Calculated properties

Crystal  Space group  Method  Remark  Result
SbAs3  No. 59  DFT (r2SCAN)  -  unit-cell volume 195.4 Å³; number of atoms in the cell 8
Re3Si  No. 225  SevenNet-l3i5 (machine-learned potential)  -  unit cell volume (Z = 4) 227.9 Å³; volume per atom 14.25 Å³
CdSnCl6  No. 148  optB88-vdW  -  cell volume (hexagonal axes) 599.3 Å³; number of formula units Z 3
Fr2CuCl5  No. 123  mBEEF  -  conventional cell volume 288.9 Å³; number of atoms in the cell 8
WIr2Co  No. 40  hybrid DFT (HSE06)  doubtful  unit cell volume (16 atoms) 220.0 Å³
KAg2PSe4  No. 121  DFT (r2SCAN)  -  volume of the conventional unit cell 417.4 Å³; number of formula units Z 2
Ti2VWSi8  C222  DFT-PBEsol  -  unit cell volume 320.9 Å³; number of atoms in the cell 24
HfTi3Si3Ge  No. 6  WC  -  unit-cell volume (8 atoms) 124.1 Å³
Ge  -  DFT-PBE  -  unit cell volume (8 atoms) 191.8 Å³
Al2Ga4NP3As2  Pm  DFT (r2SCAN)  -  unit cell volume (12 atoms) 232.5 Å³
Al3GaSb2As2  No. 38  DFT (r2SCAN)  -  cell volume V 437.3 Å³; number of formula units Z 2
GeZnO2  P3m1  MACE-MPA-0 (machine-learned potential)  -  unit-cell volume (Z = 3) 178.7 Å³
Nb8Ru3Zn  No. 123  MACE-MPA-0 (machine-learned potential)  -  volume of the conventional unit cell 200.9 Å³; number of formula units Z 1
Zr3AlP  Cmcm  SOGGA11  -  unit cell volume 423.0 Å³; number of formula units Z 4; volume per atom 21.15 Å³
La3Ni2Si2B12  No. 139  DFT (r2SCAN)  -  unit cell volume 445.0 Å³; number of formula units Z 2
AgCa2GaTe4  No. 121  SevenNet-0 (machine-learned potential)  -  cell volume (Z = 2) 610.2 Å³; volume per atom 38.14 Å³
Cu2SbBr  No. 156  PBE+D3(BJ)  -  volume of the conventional unit cell 279.9 Å³; number of atoms in the cell 12; volume per atom 23.33 Å³
Hg2BeSSe2  No. 156  DFT (r2SCAN)  -  volume of the conventional unit cell 287.6 Å³; number of atoms in the cell 12; volume per atom 23.96 Å³
Ti2NbP2  No. 127  DFT (r2SCAN)  -  cell volume V (Z = 2) 147.3 Å³
CaCdSe2  No. 31  DFT (r2SCAN)  -  volume of the conventional unit cell 1105 Å³; number of formula units Z 10
Li4Bi4Se3S  No. 8  SOGGA  -  cell volume V (24 atoms) 593.0 Å³
CsLiSnS3  No. 2  r2SCAN+rVV10  -  cell volume V (12 atoms) 366.4 Å³; volume per atom 30.53 Å³
Ti2PtCo  No. 123  DFT-PBE  -  unit cell volume (Z = 1) 58.17 Å³
MoReOs  Amm2  DFT (r2SCAN)  -  unit cell volume (12 atoms) 177.6 Å³; volume per atom 14.80 Å³